Calculated properties

beta-Ga$_2$O$_3$, Hf$_{\mathrm{Ga}}$-C$_{\mathrm{O}}$ pair by DFT-HSE06 -> metastable (+1/0) donor level above the valence band 3.43 eV, metastable (+1/0) donor level below the conduction band 0.75 eV, metastable (0/−1) acceptor level above the valence band 3.01 eV, metastable (0/−1) acceptor level below the conduction band 1.17 eV
rock-salt BaTe (space group No. 225) by QSGW -> QSGW direct band gap 3.92 eV
monoclinic C$_9$H$_7$N$_7$ (space group No. 7) by r2SCAN+rVV10 -> splitting of the top two valence bands 0.00 eV
Au2Zn3 (space group Fdd2), (100) surface, 4.6 Å film by AM05 -> work function Φ 4.52 eV
orthorhombic copper scandium zirconium selenide (CuScZrSe$_4$) (space group No. 74) by DFT-r2SCAN -> color coordinate L* 71, a* (CIELAB colour) -5, color parameter b* 13, chroma C* 14
tetragonal AsPdRbS$_4$ (space group No. 140) by r2SCAN+rVV10 -> DOS effective mass m$_d$* of the conduction band 1.4 m_0, electron effective density of states (Nc) at 300 K 4.2e+19 per cm³, CB1–CB2 separation 0.39 eV, hole mass 2.6 m_0, effective hole mass for density of states calculations 2.6 m_0, valence-band effective DOS at 300 K 1e+20 per cm³
CeTl2NaI6 (space group R3, rhombohedral) by r2SCAN+U -> theoretical minimum direct band gap 2.10 eV, theoretical E$_g$^SOC 2.03 eV
orthorhombic intermetallic BaSrAg$_2$ (space group No. 38) by DFT-r2SCAN -> unscreened Drude plasma energy 3.71 eV, smallest principal value of unscreened ħω_p 3.02 eV, lowest plasmon energy 7.67 eV, plasmonic quality factor −ε$_1$/ε$_2$ at 633 nm 0.60, solar energy absorption of an opaque layer 40 %, visible light transmission (VLT) through a 10 nm film 45 %